Q: What does optB88-vdW give for orthorhombic Rh$_{2}$S$_{3}$ (Pbcn)?
A: The unit cell volume (20 atoms) is 321.8 Å³.